Computed values

formula, space group, functional, result
CoPt2Ni8, C2/m, PBEsol+DMFT, electronic heat capacity coefficient γ 213.1 mJ/(mol K²)
Ca₃Mn₂CoRu₃P₆, F222, PBEsol+DMFT, electronic heat capacity coefficient γ 23.13 mJ/(mol K²)
MoZn₃, P6₃/mmc, r2SCAN, energy above hull 60 meV/atom; cohesive energy 2.53 eV/atom; states at Fermi level 0.16 per eV per atom; unenhanced Sommerfeld coefficient 1.48 mJ/(mol K²); density 8.64 g/cm³
Tl₃PbPu₂Te₆, C2/m, r²SCAN+rVV10, energy above hull 11 meV/atom; cohesive energy 3.53 eV/atom; states at Fermi level 0.35 per eV per atom; unenhanced Sommerfeld coefficient 9.8 mJ/(mol K²); density 8.15 g/cm³; formation energy with spin-orbit coupling -0.770 eV/atom
CaIr₂Ga₂, I4/mmm, r2SCAN, energy above hull 0.0 meV/atom; cohesive energy 5.06 eV/atom; states at Fermi level 0.23 per eV per atom; unenhanced Sommerfeld coefficient 2.75 mJ/(mol K²); density 10.33 g/cm³; formation energy with spin-orbit coupling -0.639 eV/atom
Sr₆Si₂ON, Fm3̄m, r²SCAN+rVV10, energy above hull 64 meV/atom; cohesive energy 3.96 eV/atom; states at Fermi level 0.55 per eV per atom; unenhanced Sommerfeld coefficient 12.9 mJ/(mol K²); density 3.91 g/cm³
SrNi₂Ge₂, P4/nmm, r2SCAN, energy above hull 40 meV/atom; cohesive energy 4.25 eV/atom; states at Fermi level 0.53 per eV per atom; unenhanced Sommerfeld coefficient 6.20 mJ/(mol K²); density 6.75 g/cm³
MgCu, R3̄m, r2SCAN, energy above hull 48 meV/atom; cohesive energy 2.87 eV/atom; states at Fermi level 0.44 per eV per atom; unenhanced Sommerfeld coefficient 2.06 mJ/(mol K²); density 4.67 g/cm³